Computed values

| Crystal | Symmetry | Method | Remark | Result |
|---|---|---|---|---|
| TaW2MoN4 | P-3m1 | DFT (r2SCAN) | - | unit cell volume 82.02 Å³; number of atoms in the cell 8 |
| LaBr<sub>2</sub>I | Cmcm, #63 | HISS | doubtful: it relaxed to a cell whose proportions differ from the given one's by over 8% | unit cell volume 580.3 Å³; number of formula units Z 4 |
| CaSnZr<sub>2</sub>O<sub>6</sub> (calcium tin zirconium oxide) | P4/mmm, #123 | DFT (PBE) | - | unit cell volume 143.9 Å³; number of atoms in the cell 10; volume per atom 14.39 Å³ |
| Mn<sub>2</sub>Co<sub>4</sub>Si (manganese cobalt silicide) | R-3m, #166 | DFT (r2SCAN) | - | unit cell volume (hexagonal axes, Z = 3) 241.5 Å³; volume per atom 11.50 Å³ |
| Na<sub>2</sub>ZrO<sub>3</sub> (sodium zirconium oxide) | C2/c, #15 | r²SCAN+D3(BJ) | - | unit cell volume 351.9 Å³; number of formula units Z 4 |
| BP | P63/mmc | DFT (PBEsol) | - | unit cell volume 40.51 Å³; number of atoms in the cell 4 |
| tetragonal LiInO<sub>2</sub> | - | WC | - | unit cell volume 178.1 Å³; number of atoms in the cell 16 |
| Lu-Ni-Sn compound Lu<sub>2</sub>Ni<sub>2</sub>Sn | Cmmm, #65 | DFT (r2SCAN) | - | unit cell volume 189.6 Å³; number of formula units Z 2; volume per atom 18.96 Å³ |
| Rh5Pt3 | P4/mmm | DFT (PBEsol) | - | unit cell volume (8 atoms) 112.6 Å³; volume per atom 14.07 Å³ |
| HfZrO4 | P21 | CHGNet 0.3.0 (machine-learned potential) | - | unit cell volume (12 atoms) 138.4 Å³ |
| ZrTi<sub>2</sub>TaN (zirconium titanium tantalum nitride) | P4/mmm, #123 | DFT (r2SCAN) | - | unit cell volume (Z = 1) 78.15 Å³ |
| TiNi<sub>2</sub>Si<sub>2</sub> (titanium nickel silicide) | I4/mmm, #139 | DFT (LDA) | - | unit cell volume (10 atoms) 123.7 Å³ |
| Y<sub>3</sub>Bi<sub>2</sub>Te (yttrium bismuth telluride) | Immm, #71 | r²SCAN+rVV10 | - | unit cell volume (Z = 2) 365.8 Å³ |
| BaCaMg<sub>4</sub>Sb<sub>2</sub>Bi<sub>2</sub> | Cm, #8 | DFT (LDA) | - | unit cell volume 599.4 Å³; number of formula units Z 2 |
| CsSbTeO<sub>6</sub> | Imma, #74 | DFT (r2SCAN) | - | unit cell volume 536.0 Å³; number of atoms in the cell 36; volume per atom 14.89 Å³ |
| La-Mg-Ni compound La<sub>9</sub>Mg<sub>5</sub>Ni<sub>4</sub> | P4/mmm, #123 | DFT (r2SCAN) | - | unit cell volume 497.3 Å³; number of formula units Z 1; volume per atom 27.63 Å³ |
| TaV2N3 | I4/mmm | DFT (PBEsol) | - | unit cell volume (Z = 2) 111.8 Å³ |
| Ba3Fe2PbO9 | P-3m1 | DFT (r2SCAN) | not the ground state | unit cell volume (15 atoms) 199.4 Å³ |
| rhombohedral Bi2Te3 | R-3m | optB86b-vdW | - | unit cell volume (hexagonal axes) 521.1 Å³; number of formula units Z 3 |
| Ta2Au2C | R-3m | MS2 | - | unit cell volume (hexagonal axes, Z = 3) 225.4 Å³ |
| K<sub>3</sub>AgO<sub>2</sub> (potassium silver oxide) | P4<sub>2</sub>/mcm, #132 | hybrid DFT (HSE06) | - | unit cell volume (12 atoms) 245.9 Å³; volume per atom 20.49 Å³ |
| Nb7W6O30 | P3 | MACE-MPA-0 (machine-learned potential) | - | unit cell volume 608.4 Å³; number of formula units Z 1 |
| InCrO<sub>3</sub> (indium chromium oxide) | Pnma, #62 | r²SCAN+U | - | unit cell volume 210.4 Å³; number of formula units Z 4 |
| Ti | Fm-3m, #225 | DFT (LDA) | - | unit cell volume 64.18 Å³; number of atoms in the cell 4 |
| Re-Fe-Al-Ga compound Re<sub>6</sub>Fe<sub>6</sub>Al<sub>3</sub>Ga | Fmm2, #42 | PET-OMat-S (machine-learned potential) | - | unit cell volume 861.4 Å³; number of atoms in the cell 64 |
| Ba<sub>4</sub>Cd<sub>4</sub>SiGe<sub>3</sub> | I4mm, #107 | hybrid DFT (HSE06) | - | unit cell volume 697.7 Å³; number of formula units Z 2 |
| Au<sub>3</sub>TeO<sub>3</sub>F<sub>3</sub> | R3, #146 | CAM-B3LYP | - | unit cell volume (hexagonal axes) 515.4 Å³; number of atoms in the cell 30 |
| V<sub>4</sub>GaAlN<sub>2</sub> (vanadium gallium aluminum nitride) | P-6m2, #187 | r²SCAN+SOC | - | unit cell volume 92.00 Å³; number of formula units Z 1 |
| Sc<sub>4</sub>OsCl<sub>4</sub> (scandium osmium chloride) | C2/c, #15 | DFT (r2SCAN) | - | unit cell volume 789.5 Å³; number of formula units Z 4 |
| Ba4WN4Cl2 | P21/m | r²SCAN+rVV10 | - | unit cell volume (22 atoms) 545.4 Å³ |
| Cd<sub>3</sub>Hg<sub>2</sub>ZnS<sub>6</sub> (cadmium mercury zinc sulfide) | P3m1, #156 | MACE-MPA-0 (machine-learned potential) | - | unit cell volume 306.4 Å³; number of formula units Z 1 |
| Ni<sub>4</sub>SiP | P4/mmm, #123 | DFT (r2SCAN) | - | unit cell volume 71.58 Å³; number of formula units Z 1; volume per atom 11.93 Å³ |